DFT results

## monoclinic Rh4Ir2Pt3 (space group C2/m)
r²SCAN results
CIELAB lightness: 91
CIELAB a*: -1
color parameter b*: 3
colour coordinate C* (CIELAB): 3

## NbRhIn (space group Immm)
r²SCAN results
CIELAB lightness: 81
CIELAB a*: 1
color parameter b*: 1
colour coordinate C* (CIELAB): 2

## orthorhombic LaMgPd (space group Pmma)
r²SCAN results
CIELAB lightness: 81
CIELAB a*: -1
color parameter b*: 13
colour coordinate C* (CIELAB): 13

## hexagonal PtIn3Ga3Ge2 (space group P-62m)
r²SCAN results
CIELAB lightness: 90
CIELAB a*: -1
color parameter b*: 0.00
colour coordinate C* (CIELAB): 1

## tetragonal Sc4TiAl3 (space group P4/mmm)
r²SCAN results
CIELAB lightness: 79
CIELAB a*: 2
color parameter b*: 4
colour coordinate C* (CIELAB): 4

## tetragonal Pt4Cu3Sb (space group I4/mmm)
r²SCAN results
CIELAB lightness: 79
CIELAB a*: 2
color parameter b*: 0.00
colour coordinate C* (CIELAB): 2

## orthorhombic Sr4Cu3Zn (space group Pmm2)
r²SCAN results
CIELAB lightness: 85
CIELAB a*: -4
color parameter b*: 12
colour coordinate C* (CIELAB): 12

## tetragonal Sr2Pd4PtSb3 (space group P-4m2)
r²SCAN results
CIELAB lightness: 79
CIELAB a*: -2
color parameter b*: 16
colour coordinate C* (CIELAB): 16

## tetragonal Ba2Au3SnSb4 (space group P-4m2)
r2SCAN+rVV10 results
CIELAB lightness: 78
CIELAB a*: 1
color parameter b*: 1
colour coordinate C* (CIELAB): 2

## BaAlBi2 (space group P4/nmm)
r2SCAN+rVV10 results
CIELAB lightness: 68
CIELAB a*: -3
color parameter b*: -3
colour coordinate C* (CIELAB): 4

## monoclinic Y6SiTe5 (space group C2/m)
r2SCAN+rVV10 results
CIELAB lightness: 57
CIELAB a*: -3
color parameter b*: -1
colour coordinate C* (CIELAB): 3

## tetragonal CaAgAl3 (space group I4mm)
r²SCAN results
CIELAB lightness: 80
CIELAB a*: 4
color parameter b*: -2
colour coordinate C* (CIELAB): 4

## tetragonal La2YCBi (space group P4/mmm)
r2SCAN+rVV10 results
CIELAB lightness: 60
CIELAB a*: 6
color parameter b*: -10
colour coordinate C* (CIELAB): 12

## hexagonal Co3Ni (space group P-6m2)
r²SCAN results
CIELAB lightness: 86
CIELAB a*: -2
color parameter b*: -1
colour coordinate C* (CIELAB): 2

## CaAlGe (space group P-6m2)
r²SCAN results
CIELAB lightness: 69
CIELAB a*: -7
color parameter b*: -4
colour coordinate C* (CIELAB): 8

## hexagonal Sc6MgTe2 (space group P-62m)
r²SCAN results
CIELAB lightness: 72
CIELAB a*: 4
color parameter b*: 3
colour coordinate C* (CIELAB): 5

## tetragonal Ta2Pt9Ag (space group P4/mmm)
r²SCAN results
CIELAB lightness: 82
CIELAB a*: 1
color parameter b*: -2
colour coordinate C* (CIELAB): 2

## orthorhombic SrCaZnGa (space group Amm2)
r²SCAN results
CIELAB lightness: 78
CIELAB a*: 9
color parameter b*: 1
colour coordinate C* (CIELAB): 9

## tetragonal Li2Pd2Cd2InSn (space group P-4m2)
r²SCAN results
CIELAB lightness: 74
CIELAB a*: 6
color parameter b*: -9
colour coordinate C* (CIELAB): 11

## orthorhombic Sr4Pt3Si (space group Pmm2)
r²SCAN results
CIELAB lightness: 72
CIELAB a*: -2
color parameter b*: 1
colour coordinate C* (CIELAB): 3

## tetragonal HfIr3Al2 (space group P4/mmm)
r²SCAN results
CIELAB lightness: 74
CIELAB a*: -2
color parameter b*: -4
colour coordinate C* (CIELAB): 4

## orthorhombic Ir2PdZn8 (space group Immm)
r²SCAN results
CIELAB lightness: 81
CIELAB a*: -2
color parameter b*: 6
colour coordinate C* (CIELAB): 6

## Zr2Pt2Ga (space group C2/c)
r²SCAN results
CIELAB lightness: 77
CIELAB a*: 3
color parameter b*: 4
colour coordinate C* (CIELAB): 5

## SrScMg2 (space group P4/mmm)
r²SCAN results
CIELAB lightness: 76
CIELAB a*: -1
color parameter b*: -3
colour coordinate C* (CIELAB): 3